GaAlP₂ [P3m1, trigonal] / mBJ / electron effective mass: 0.33 mₑ
Gd₂Ir₁₁B₄ [C2/m, monoclinic] / r²SCAN / mass per unit volume: 17.32 g cm⁻³ / decomposition energy (negative if stable): 167 meV atom⁻¹ / crystal binding energy relative to isolated atoms: 6.89 eV atom⁻¹ / D(E_F): 0.56 per eV per atom
K2NaBF6 [Fm-3m] / r²SCAN / net magnetic moment μ: 0.00 μB/atom
Zr₅Te₂ [I4/mmm, tetragonal] / rev-vdW-DF2 / average volume per atom: 24.3 Å³/atom
MnFeNbO₆ [R3, rhombohedral] / r2SCAN+U / mass per unit volume: 4.87 g cm⁻³ / decomposition energy (negative if stable): 72 meV atom⁻¹
Na₂ZnAl₂O₅ [C2/m, monoclinic] / r²SCAN / mass per unit volume: 4.30 g cm⁻³ / decomposition energy (negative if stable): 53 meV atom⁻¹ / crystal binding energy relative to isolated atoms: 5.03 eV atom⁻¹
YB6 [Pm-3m], +4.5% biaxial strain in the (001) plane / GGA-PBE / calculated band-gap energy: 0.00 eV
Na₃VO₂F₄ [P1, triclinic], nonmagnetic calculation / r2SCAN+rVV10 / mass per unit volume: 3.13 g cm⁻³ / crystal binding energy relative to isolated atoms: 4.54 eV atom⁻¹
SrPdAs₂ [Cmcm, orthorhombic] / r2SCAN+rVV10 / calculated band-gap energy: 0.00 eV
Ti₂CO₂ [R3̄m, rhombohedral] / r2SCAN+rVV10 / average volume per atom: 11.0 Å³/atom
Co₂Ni₂Zn [I4/mmm, tetragonal], double counting: fixed, kelvin: 600 / PBEsol+DMFT at 600 K with a fixed double counting / magnetic-ion share of the DMFT DOS at the gap edge where that share is smaller (0 if gapless or if a wide band sets the gap): 0.0 %
mullite-type Bi₂Fe₄O₉ / r2SCAN+rVV10 / net magnetic moment μ: 0.00 μB/atom
KCoBr3 [P63/mmc] / r2SCAN+rVV10 / formation energy per atom: -1.16 eV atom⁻¹
TaV3H4 [C2/m] / r²SCAN / mass per unit volume: 8.28 g cm⁻³ / decomposition energy (negative if stable): 46 meV atom⁻¹ / crystal binding energy relative to isolated atoms: 4.13 eV atom⁻¹ / D(E_F): 0.29 per eV per atom
Ga₂TeS [Fmmm, orthorhombic], P = 4 GPa / PET-OMat-S (machine-learned potential) / average volume per atom: 22.9 Å³/atom
beta-lithium aluminide, ε_[111] = +1.5%, uniaxial / r²SCAN (remark: doubtful) / ħω_p,ab: 2.358 eV
RbF₃ [R3̄m, rhombohedral] / r2SCAN+rVV10 / calculated band-gap energy: 2.78 eV
ScInN₂ [R3̄m, rhombohedral] / r²SCAN / electron effective mass: 0.72 mₑ
α-dilithium oxide / PBE0 / formation energy per atom: -1.90 eV atom⁻¹ [observed: formation enthalpy -142.4 kcal/mol (fluorite type, 298 K)]
NaHg [Pm3̄m, cubic] / r2SCAN, for the best-conducting or the mean polarisation / first plasmon energy E_p (best-conducting or mean polarisation): 2.74 eV
body-centered tetragonal indium metal, P = 0.5 GPa / r²SCAN / basal-plane ρλ: 6.708 10⁻¹⁶ Ω m² / out-of-plane (c-axis) ρλ product: 7.641 10⁻¹⁶ Ω m²
Li2PdBi [F-43m] / isotropic Eliashberg theory in r2SCAN / isotropic Eliashberg T_c: 1.0 K
TmPdIn [P6̄2m, hexagonal] / r²SCAN / mass per unit volume: 10.27 g cm⁻³ / decomposition energy (negative if stable): -32 meV atom⁻¹ / D(E_F): 0.75 per eV per atom
BeMgZnTe₃ [P3m1, trigonal] / GGA-PBEsol / electron effective mass: 0.14 mₑ
B2 rhodium aluminide, -1.5% strain along the [111] axis, no transverse cell relaxation / r²SCAN / basal-plane ρλ: 17.29 10⁻¹⁶ Ω m² / out-of-plane (c-axis) ρλ product: 17.53 10⁻¹⁶ Ω m² / strain energy E_s: 3.683 meV atom⁻¹ / tension-positive uniaxial stress: -6.100 GPa
CsLaS₂ [R3̄m, rhombohedral] / r2SCAN+rVV10 / lowest zone-centre optical mode frequency: 58 1/cm / highest phonon frequency at Γ with the non-analytical term correction: 279 1/cm
U₂BN₂ [Cmcm, orthorhombic] / r²SCAN / maximum local magnetic moment: 1.58 Bohr magnetons / saturation magnetisation μ_0M_s: 0.00 T / abs(P(E_F)): 0.0 % / energy change from FM to the most stable non-FM ordering: -30 meV per magnetic atom
Rb₂SeI₂Br₄ [I4/m, tetragonal] / r2SCAN+rVV10 / lowest zone-centre optical mode frequency: 14 1/cm / highest phonon frequency at Γ with the non-analytical term correction: 238 1/cm
Sr₃MgO₄ [Pm3̄m, cubic] / PBEsol+D3(BJ) / Voigt–Reuss–Hill shear modulus: 71.72 GPa / modulus of elasticity (Hill average): 176.2 GPa / Poisson's ratio (Voigt–Reuss–Hill average): 0.228 / longitudinal sound speed in the polycrystalline material: 6.513 km/s / transverse sound velocity v_t of the polycrystalline aggregate: 3.864 km/s / θ_D from the mean sound velocity: 514.6 K
KBiHf₂O₆ [P2₁/m, monoclinic] / GGA-PBE / net magnetic moment μ: 0.00 μB/atom
BaAc₃ [I4/mmm, tetragonal] / r²SCAN / mass per unit volume: 7.01 g cm⁻³ / crystal binding energy relative to isolated atoms: 3.07 eV atom⁻¹ / D(E_F): 2.089 per eV per atom
double perovskite Sr2AlTaO6 [Fm-3m] / r²SCAN / mass per unit volume: 6.74 g cm⁻³ / decomposition energy (negative if stable): -55 meV atom⁻¹ / crystal binding energy relative to isolated atoms: 6.59 eV atom⁻¹